First-principles data

ScB₂C (Pmma) by PET-OMat-S (machine-learned potential) → volume of the conventional unit cell 78.03 Å³, number of atoms in the cell 8
YTiZr6Cu4 (I4mm) by MACE-MPA-0 (machine-learned potential) → volume of the conventional unit cell 470.3 Å³, number of atoms in the cell 24
SrY₂H₈ (P4/mmm) by mBEEF → volume of the conventional unit cell 167.1 Å³, number of atoms in the cell 11
Mg₄HgO₅ (R3̄m) by MACE-MPA-0 (machine-learned potential) → volume of the conventional unit cell (hexagonal axes) 318.9 Å³, number of atoms in the cell 30
AlGaS₃ (R3c) by PET-OMat-S (machine-learned potential) → volume of the conventional unit cell (hexagonal axes) 543.4 Å³, number of atoms in the cell 30
TiRhZn (P6₃/mmc) by r2SCAN → volume of the conventional unit cell (Z = 2) 86.16 Å³
Cu₃In₄ (Cmmm) by PET-OMAD-S (machine-learned potential) → volume of the conventional unit cell (Z = 2) 256.0 Å³
Zn₃CdO₂S₂ (C2) by r2SCAN → volume of the conventional unit cell (16 atoms) 261.2 Å³, volume per atom 16.32 Å³
CsRbAgAuSSe (P1) by HSE06 (remark: doubtful: the cells may differ in a second way, such as a distortion that only some of them made, so their differences needn't come from the stated change) → volume of the conventional unit cell 235.1 Å³, number of atoms in the cell 6
Rb₄Hg₂O (C2/m) by PBEsol → volume of the conventional unit cell (Z = 2) 524.3 Å³, volume per atom 37.45 Å³
SrV₂O₄Se₂ (P1) by r2SCAN → volume of the conventional unit cell 308.2 Å³, number of formula units Z 2, volume per atom 17.12 Å³
CsRb₂BiF₆ (R3) by r2SCAN → volume of the conventional unit cell (hexagonal axes, 30 atoms) 686.2 Å³
BaPd3Sn (Imma) by r²SCAN+rVV10 → volume of the conventional unit cell (Z = 4) 471.8 Å³
RhSn₄ (P4/nbm) by PBEsol → volume of the conventional unit cell (Z = 2) 227.2 Å³, volume per atom 22.72 Å³
MgMnRhPt (F4̄3m) by PBEsol → volume of the conventional unit cell (Z = 4) 227.8 Å³, volume per atom 14.24 Å³
Mg₃CdCu₂Te₆ (Pm) by PBE → volume of the conventional unit cell (12 atoms) 379.6 Å³, volume per atom 31.63 Å³
MgCdS₂ (R3m) by PBEsol → volume of the conventional unit cell (hexagonal axes) 283.7 Å³, number of formula units Z 3
rhombohedral samarium by r²SCAN+D3 → volume of the conventional unit cell (hexagonal axes, 9 atoms) 302.4 Å³
Hg₃Re₂O₈S₂ (R3̄m) by HSE06 → volume of the conventional unit cell (hexagonal axes, 45 atoms) 1028 Å³, volume per atom 22.85 Å³
BaNiGe₂ (P2₁/m) by HSE06 → volume of the conventional unit cell (8 atoms) 172.6 Å³, volume per atom 21.58 Å³
Cs₄Au₂PAs (Amm2) by PBEsol → volume of the conventional unit cell (16 atoms) 550.8 Å³, volume per atom 34.43 Å³
Pb₃Bi(PO₄)₃ (Cc) by BLYP → volume of the conventional unit cell 1237 Å³, number of formula units Z 4
rock-salt InP (Fm-3m) by LDA → volume of the conventional unit cell (Z = 4) 158.5 Å³
Ag₂Cu (I4/mmm) by TM → volume of the conventional unit cell 89.92 Å³, number of formula units Z 2, volume per atom 14.99 Å³
Ba₃PtO₅ (P4/mbm) by r2SCAN → volume of the conventional unit cell (Z = 2) 322.0 Å³
NiZrF₆ (R3̄) by r²SCAN+U → volume of the conventional unit cell (hexagonal axes, Z = 3) 345.4 Å³
TaTi₂S₂Se₄ (Cm) by rVV10 → volume of the conventional unit cell (18 atoms) 391.9 Å³
Mn₂NiBe (P4mm) by r²SCAN+rVV10 → volume of the conventional unit cell (12 atoms) 135.1 Å³
LaIrF₇ (P2₁/c) by r2SCAN → volume of the conventional unit cell 574.2 Å³, number of atoms in the cell 36
LaIn₂BiTe₄ (P2/m) by r2SCAN → volume of the conventional unit cell 287.0 Å³, number of formula units Z 1, volume per atom 35.88 Å³
RhGa₃ (P4₂/mnm) by r²SCAN+D4 → volume of the conventional unit cell (Z = 4) 272.5 Å³, volume per atom 17.03 Å³
V4WMo3O22 (Cc) by r²SCAN+U → volume of the conventional unit cell (120 atoms) 1572 Å³